DFT results

| crystal | symmetry | theory | result |
|---|---|---|---|
| B2 RuV | - | CHGNet 0.3.0 (machine-learned potential) | unit cell volume (2 atoms) 27.35 Å³ |
| Ga₂Al₂AsP₃ | Fmm2 | GFN1-xTB (tight binding) | unit cell volume 704.5 Å³; number of formula units Z 4 |
| YGa₂ | I4₁/amd | DFT-r2SCAN | unit cell volume (Z = 4) 250.3 Å³ |
| cubic Laves phase CaAl₂ | - | DFT (LDA) | unit cell volume (Z = 8) 482.2 Å³ |
| Ta3S4 | P63/m | DFT-PBEsol | unit cell volume (Z = 2) 261.1 Å³ |
| face-centered cubic Li | - | DFT (LDA) | unit cell volume 74.69 Å³; number of atoms in the cell 4; volume per atom 18.67 Å³ |
| AlHF₂ | C2/c | PET-OMAD-S (machine-learned potential) | unit cell volume (Z = 4) 170.3 Å³; volume per atom 10.65 Å³ |
| MgAl₂Se₄ | Aem2 | DFT-PBEsol | unit cell volume 697.7 Å³; number of atoms in the cell 28 |
| Ag₂CdGeTe₃Se | P1 | DFT-r2SCAN | unit cell volume (8 atoms) 246.1 Å³ |
| SrPbO₂ | P4/mmm | WC | unit cell volume 68.91 Å³; number of formula units Z 1 |
| C₁₄H₁₄Cl₂N₂OZn | P1̄ | rVV10 | unit cell volume (68 atoms) 718.8 Å³ |
| CsKV₂Cl₆ | P6̄m2 | r2SCAN+U | unit cell volume 267.5 Å³; number of formula units Z 1 |